ZrIrCu (Cmcm) | r²SCAN | D(EF) 0.59 per eV per atom
CoAgSn6 (R-3) | PET-OMat-S (machine-learned potential) | E_form 0.05 eV atom⁻¹
C12H16Cl2N2O (P-1) | r2SCAN+rVV10 | Vzz(O) -13.9 ×10²¹ V/m² | EFG asymmetry parameter η at the O site 0.81 | modulus of the oxygen nuclear quadrupole coupling e²Qq/h 8.59 MHz | highest nuclear quadrupole resonance frequency of oxygen 2.34 MHz
FePtSbO6 (P-31c) | r2SCAN+U | average net Bader charge per Fe atom 2.00 e | average net Bader charge per Pt atom 1.64 e | average net Bader charge per Sb atom 3.04 e | average net Bader charge per O atom -1.11 e
rhombohedral Bi2Se3 (R-3m), H interstitial (H_{i}) | r2SCAN+rVV10 with HSE06 band edges | (+/0) level relative to the valence band maximum 0.82 eV | (+/0) level's depth below the conduction band minimum 0.00 eV
Ca3Mg2Au3 (P63/mcm) | r²SCAN | density of electronic states g(E) within roughly 0.4 eV on either side of the Fermi level 0.517 states/eV per atom
Rb2ScPu3O12 (C2) | r²SCAN | n-type DOS effective mass 6.3 m_0 | NC (300 K) 3.9e+20 cm⁻³ | energy of the next same-spin conduction band above the lowest conduction band 0.02 eV | energy distance to the bottom of the conduction band of opposite spin 0.43 eV | hole effective mass mh* 12 m_0 | density-of-states mass md* for holes 8.7 m_0
C13H9CoNO5 (C2/c) | r2SCAN+rVV10 | 2p orbital population per N atom (occupied states) 2.2 | DOS-weighted average of E − E_VBM over occupied N 2p states -8.19 eV | 1s orbital population per H atom (occupied states) 0.6 | DOS-weighted average of E − E_VBM over occupied H 1s states -7.54 eV | 3d orbital population per Co atom (occupied states) 7.2 | DOS-weighted average of E − E_VBM over occupied Co 3d states -2.16 eV
ilmenite MgSnO3 | HSE06 | computed band gap 4.48 eV [experiment: MgSnO3 (phase not stated): optical gap = 3.38 eV (film, direct allowed, spray-deposited from 1:1 Mg:Sn solution, annealed at 500 C, Tauc plot)]
Ag2VO2(AsO4) (P-1), O-site N (N_{O}), site 2i at 0.4 0.62 0.31, in the growth that favours it most | r2SCAN with HSE06 band edges | defect formation energy at the valence band maximum (q = -1) 5.11 eV
OsSbSe (P21/c), Se-site As (As_{Se}), in the growth that favours it most | r2SCAN with HSE06 band edges (remark: further charges may be stable) | defect formation energy at the valence band maximum (q = -1) 0.73 eV
ThSiN (R-3m) | r²SCAN | shear modulus μ 61 GPa | modulus of elasticity 153 GPa